DFT results

amorphous Ge2Sb2Se4Te by r²SCAN+rVV10 (remark: a learned potential made the glass; this method failed its lab check; its conductivities tend to be low) => Allen–Feldman thermal conductivity κ<sub>AF</sub> at 300 K 0.144 W/m-K, thermal diffusivity at 300 K 0.111 mm²/s
72.6ZrO<sub>2</sub>-20.4Al<sub>2</sub>O<sub>3</sub>-7Nb<sub>2</sub>O<sub>5</sub> glass (mol%) by r²SCAN+rVV10 (remark: a learned potential made the glass; this method failed its lab check; its conductivities tend to be low) => Allen–Feldman thermal conductivity κ<sub>AF</sub> at 300 K 1.04 W/m-K, thermal diffusivity at 300 K 0.415 mm²/s
73.4ZnO·26.6In<sub>2</sub>O<sub>3</sub> glass by r²SCAN+rVV10 (remark: a learned potential made the glass; this method failed its lab check; its conductivities tend to be low) => Allen–Feldman thermal conductivity κ<sub>AF</sub> at 300 K 0.806 W/m-K, thermal diffusivity at 300 K 0.305 mm²/s
Al<sub>0.9</sub>Mg<sub>0.1</sub>O<sub>0.58</sub>N<sub>0.58</sub> glass by r²SCAN+rVV10 (remark: a learned potential made the glass; this method failed its lab check; its conductivities tend to be low) => Allen–Feldman thermal conductivity κ<sub>AF</sub> at 300 K 1.50 W/m-K, thermal diffusivity at 300 K 0.637 mm²/s
Hf<sub>0.82</sub>Al<sub>0.18</sub>O<sub>1.535</sub>N<sub>0.25</sub> glass by r²SCAN+rVV10 (remark: a learned potential made the glass; this method failed its lab check; its conductivities tend to be low) => Allen–Feldman thermal conductivity κ<sub>AF</sub> at 300 K 0.807 W/m-K, thermal diffusivity at 300 K 0.323 mm²/s
66.7SiO<sub>2</sub>-26.7La<sub>2</sub>O<sub>3</sub>-6.7B<sub>2</sub>O<sub>3</sub> glass (mol%) by r²SCAN+rVV10 (remark: a learned potential made the glass; this method failed its lab check; its conductivities tend to be low) => Allen–Feldman thermal conductivity κ<sub>AF</sub> at 300 K 0.611 W/m-K, thermal diffusivity at 300 K 0.305 mm²/s
Si<sub>54</sub>N<sub>25</sub>H<sub>21</sub> glass (density 2.555 g/cm³) by r²SCAN+rVV10 (remark: a learned potential made the glass; this method failed its lab check; its conductivities tend to be low) => Allen–Feldman thermal conductivity κ<sub>AF</sub> at 300 K 0.799 W/m-K, thermal diffusivity at 300 K 0.403 mm²/s
amorphous C42N28Si25H5 at 2.903 g/cm³ by r²SCAN+rVV10 (remark: a learned potential made the glass; the alloy has partly unmixed; this method failed its lab check; its conductivities tend to be low) => Allen–Feldman thermal conductivity κ<sub>AF</sub> at 300 K 1.45 W/m-K, thermal diffusivity at 300 K 0.698 mm²/s
amorphous Al79Zr21 oxide by r²SCAN+rVV10 (remark: a learned potential made the glass; this method failed its lab check; its conductivities tend to be low) => Allen–Feldman thermal conductivity κ<sub>AF</sub> at 300 K 1.32 W/m-K, thermal diffusivity at 300 K 0.525 mm²/s
37Al<sub>2</sub>O<sub>3</sub>-34.2BaO-21.9SiO<sub>2</sub>-6.8ZrO<sub>2</sub> glass (mol%) by r²SCAN+rVV10 (remark: a learned potential made the glass; this method failed its lab check; its conductivities tend to be low) => Allen–Feldman thermal conductivity κ<sub>AF</sub> at 300 K 0.682 W/m-K, thermal diffusivity at 300 K 0.351 mm²/s